Crystal  Space group  Method  Computed band-gap energy [eV]
ZrAuIn  F-43m  r²SCAN  0.60
NaNiUSe3  Cmcm  r²SCAN  0.00